Calculated properties

Task: estimate the DFT-r2SCAN result for SrIn (Fdd2, no. 43).
Answer: states at the Fermi level 0.16 per eV per atom

Q: What does DFT-r2SCAN give for Ba$_6$Y$_3$Cu$_9$O$_{20}$ (P-1, no. 2)?
A: The states at the Fermi level is 0.14 per eV per atom.